At the HSE06 + SOC level, an In0.125Al0.4375Ga0.4375P/GaP0.75As0.25 heterostructure, strained to GaP (110) shows a CBO (GaP0.75As0.25 relative to In0.125Al0.4375Ga0.4375P) of 0.325 eV, a VBO (In0.125Al0.4375Ga0.4375P relative to GaP0.75As0.25) of -0.375 eV, a calculated E_g(In0.125Al0.4375Ga0.4375P) of 2.004 eV and a calculated E_g(GaP0.75As0.25) of 1.953 eV.
At the a dielectric-dependent hybrid + SOC level, β-Al1.25In0.25Ga0.5O3/β-In0.25Ga1.75O3 on β-Ga2O3(010) shows a CBO (β-In0.25Ga1.75O3 relative to β-Al1.25In0.25Ga0.5O3) of -0.971 eV, a calculated E_g(β-Al1.25In0.25Ga0.5O3) of 5.919 eV and a calculated E_g(β-In0.25Ga1.75O3) of 4.846 eV.
At the a dielectric-dependent hybrid + SOC level, a β-Ga1.5Al0.5O3/β-Al1.25In0.25Ga0.5O3 heterostructure, strained to β-Ga2O3 (−201) shows a CBO (β-Al1.25In0.25Ga0.5O3 relative to β-Ga1.5Al0.5O3) of 0.443 eV, a calculated E_g(β-Ga1.5Al0.5O3) of 5.41 eV and a calculated E_g(β-Al1.25In0.25Ga0.5O3) of 5.96 eV.
According to HSE06 + SOC, a Ga0.25Al0.75As/In0.1875Ga0.8125As0.5625P0.4375 heterostructure, strained to GaAs (001) has a CBO (In0.1875Ga0.8125As0.5625P0.4375 relative to Ga0.25Al0.75As) of -0.176 eV, a VBO (Ga0.25Al0.75As relative to In0.1875Ga0.8125As0.5625P0.4375) of -0.262 eV, a calculated E_g(Ga0.25Al0.75As) of 1.961 eV and a calculated E_g(In0.1875Ga0.8125As0.5625P0.4375) of 1.522 eV.
At the HSE06 + SOC level, an InAs/ZnTe0.9375Se0.0625 heterostructure, strained to InAs (110) (remark: this method failed a lab check: barrier for electrons) shows a CBO (ZnTe0.9375Se0.0625 relative to InAs) of 1.429 eV.
According to HSE06 + SOC, GaP/Al0.375Ga0.625As0.375P0.625 on GaP(001) has a CBO (Al0.375Ga0.625As0.375P0.625 relative to GaP) of -0.219 eV, a VBO (GaP relative to Al0.375Ga0.625As0.375P0.625) of -0.0877 eV, a calculated E_g(GaP) of 2.22 eV and a calculated E_g(Al0.375Ga0.625As0.375P0.625) of 1.91 eV.
At the HSE06 + SOC level, an InP0.9375As0.0625/Al0.125In0.875As heterostructure, strained to InP0.9375As0.0625 (110) shows a CBO (Al0.125In0.875As relative to InP0.9375As0.0625) of -0.192 eV, a VBO (InP0.9375As0.0625 relative to Al0.125In0.875As) of -0.490 eV, a calculated E_g(InP0.9375As0.0625) of 1.304 eV and a calculated E_g(Al0.125In0.875As) of 0.622 eV.
According to a dielectric-dependent hybrid + SOC, a PbHfO3/SrSn0.25Zr0.75O3 heterostructure, strained to PbHfO3 (001) (remark: this method failed a lab check: barrier for electrons) has a CBO (SrSn0.25Zr0.75O3 relative to PbHfO3) of 1.410 eV.
At the HSE06 + SOC level, Zn0.6875Cd0.3125Te/Hg0.375Cd0.625Se on ZnTe(001) shows a CBO (Hg0.375Cd0.625Se relative to Zn0.6875Cd0.3125Te) of -1.55 eV, a VBO (Zn0.6875Cd0.3125Te relative to Hg0.375Cd0.625Se) of 0.585 eV, a calculated E_g(Zn0.6875Cd0.3125Te) of 1.66 eV and a calculated E_g(Hg0.375Cd0.625Se) of 0.698 eV.
According to HSE06 + SOC, a GaSb/In0.5Ga0.5As0.75Sb0.25 heterostructure, strained to GaSb (001) has a CBO (In0.5Ga0.5As0.75Sb0.25 relative to GaSb) of -0.702 eV, a VBO (GaSb relative to In0.5Ga0.5As0.75Sb0.25) of 0.278 eV, a calculated E_g(GaSb) of 0.589 eV and a calculated E_g(In0.5Ga0.5As0.75Sb0.25) of 0.165 eV.
At the HSE06 + SOC level, Si0.21875Ge0.6875Sn0.09375/Si0.46875Ge0.40625Sn0.125 on Ge(110) shows a CBO (Si0.46875Ge0.40625Sn0.125 relative to Si0.21875Ge0.6875Sn0.09375) of -0.126 eV, a VBO (Si0.21875Ge0.6875Sn0.09375 relative to Si0.46875Ge0.40625Sn0.125) of 0.200 eV, a calculated E_g(Si0.21875Ge0.6875Sn0.09375) of 0.714 eV and a calculated E_g(Si0.46875Ge0.40625Sn0.125) of 0.789 eV.
At the HSE06 + SOC level, a Cd0.625Zn0.375Se/Cd0.625Zn0.375Te heterostructure, strained to GaSb (001) shows a CBO (Cd0.625Zn0.375Te relative to Cd0.625Zn0.375Se) of 0.734 eV, a VBO (Cd0.625Zn0.375Se relative to Cd0.625Zn0.375Te) of -0.806 eV, a calculated E_g(Cd0.625Zn0.375Se) of 1.49 eV and a calculated E_g(Cd0.625Zn0.375Te) of 1.41 eV.
At the HSE06 + SOC level, a Ga0.8125Al0.1875N/Ga0.875Al0.125N heterostructure, strained to Ga0.8125Al0.1875N (10−10) shows a CBO (Ga0.875Al0.125N relative to Ga0.8125Al0.1875N) of -0.0675 eV, a calculated E_g(Ga0.8125Al0.1875N) of 3.62 eV and a calculated E_g(Ga0.875Al0.125N) of 3.52 eV.
At the HSE06 + SOC level, an In0.4375Al0.3125Ga0.25As/InP heterostructure, strained to InP (001) shows a CBO (InP relative to In0.4375Al0.3125Ga0.25As) of -0.020 eV, a VBO (In0.4375Al0.3125Ga0.25As relative to InP) of 0.310 eV, a calculated E_g(In0.4375Al0.3125Ga0.25As) of 1.094 eV and a calculated E_g(InP) of 1.384 eV.
At the HSE06 + SOC level, a Cd0.5625Zn0.4375Se/Zn0.4375Hg0.5625Se heterostructure, strained to InP (001) shows a CBO (Zn0.4375Hg0.5625Se relative to Cd0.5625Zn0.4375Se) of -0.670 eV, a VBO (Cd0.5625Zn0.4375Se relative to Zn0.4375Hg0.5625Se) of -0.324 eV, a calculated E_g(Cd0.5625Zn0.4375Se) of 1.68 eV and a calculated E_g(Zn0.4375Hg0.5625Se) of 0.690 eV.
According to a dielectric-dependent hybrid + SOC, a Pb0.5Ca0.5SnO3/SrZrO3 heterostructure, strained to PrScO3 (001) (remark: this method failed a lab check: barrier for electrons) has a CBO (SrZrO3 relative to Pb0.5Ca0.5SnO3) of 1.398 eV.